Formula & Symmetry & Theory & Result \\
\hline
BaHOBr & P6_3mc & DFT-r2SCAN & cell volume V 190.4 Å³; number of atoms in the cell 8 \\
K2LiCoH6 & Fm-3m & DFT-HSE06 & unit cell volume (40 atoms) 447.2 Å³; volume per atom 11.18 Å³ \\
SrMgCu4 & F-43m & DFT-r2SCAN & unit cell volume (24 atoms) 397.0 Å³ \\
Cs2P4S11 & P1 & r²SCAN+rVV10 & unit cell volume 440.3 Å³; number of formula units Z 1; volume per atom 25.90 Å³ \\
Fe3Al2Si3O12 & Ia-3d & BLYP & cell volume 1619 Å³; number of atoms in the cell 160 \\
CdZnSe2 & P3m1 & PET-OMat-S (machine-learned potential) & unit cell volume (4 atoms) 106.8 Å³; volume per atom 26.71 Å³ \\
CV2 & P-3m1 & DFT-r2SCAN & volume of the conventional unit cell 32.35 Å³; number of formula units Z 1; volume per atom 10.78 Å³ \\
Zr2BeN & Cmcm & DFT-r2SCAN & cell volume V 223.7 Å³; number of atoms in the cell 16 \\
TlCuZrTe2S & Cmcm & r²SCAN+rVV10 & unit cell volume 602.9 Å³; number of atoms in the cell 24 \\
Mg2Sc2Ti2O9 & P-3c1 & DFT-HSE06 & cell volume (Z = 2) 317.7 Å³ \\
In2AlGaS2Se2 & Pm & rev-vdW-DF2 & cell volume V 208.9 Å³; number of formula units Z 1 \\
Sr2Al2O5 & Ima2 & rigid-ion Morse (force field) & volume of the conventional unit cell 451.2 Å³; number of atoms in the cell 36 \\